[DFT (PBEsol)] Li2ReS3 [#167]: volume = 14.3 A^3/atom